Q: What does r2SCAN give for BDy5Si3 (P6_3/mcm, #193)?
A: The field gradient Vzz (Si) is 3.33 ×10²¹ V/m², the field gradient's asymmetry (Si) is 0.33, the field gradient Vzz (B) is 0.58 ×10²¹ V/m², the field gradient's asymmetry (B) is 0.00, the quadrupole coupling size (B) is 0.567 MHz and the highest NQR line (B) is 0.283 MHz.

Task: estimate the r2SCAN result for Ca3Mg4Sn4 (Immm).
Answer: states at the Fermi level per eV per atom of its element (Ca 3d) 0.16, states at the Fermi level per eV per atom of its element (Sn 5s) 0.015 and states at the Fermi level per eV per atom of its element (Sn 5p) 0.17

Q: What does HSE06 give for CuGaHf2 (110) (Fm-3m, #225) (4.6 Å slab)?
A: The density of states within about 0.2 eV of the Fermi level is 0.954 states/eV per atom.

Q: What does HSE06 give for a F-for-O substitution paired with a Sn vacancy in rutile stannic oxide (remark: the host may rearrange around F_O–v_Sn(+1); F_O–v_Sn can rearrange into a lower defect)?
A: The net spin moment (charge +1) is 2 μB.

Q: What does r²SCAN+rVV10 give for cobalt ditelluride (P6_3mc, #186)?
A: The absorption of a small sphere in water (400 to 700 nm) is 17 μm²/μm³ and the absorption of a small sphere in water (700 to 1350 nm) is 6.3 μm²/μm³.

Task: estimate the r²SCAN + spin-orbit coupling result for K4Se2SnTe2 (Pnma, #62).
Answer: valence spin splitting 0.00 meV, valence spin splitting coefficient α 0.00 eV Å, conduction spin splitting 0.00 meV and conduction spin splitting coefficient α 0.00 eV Å

Q: What does r2SCAN give for Ag6CaMg5 (Immm, #71)?
A: The reflectance (450 nm) is 84 %, the reflectance (550 nm) is 85 %, the reflectance (633 nm) is 85 % and the reflectance (650 nm) is 85 %.

Q: What does r²SCAN+rVV10 give for chalcopyrite cadmium tin diphosphide (110) (I-42d, #122) (outermost layer CdSnP2, subsurface CdSnP2)?
A: The surface energy is 0.8 J/m².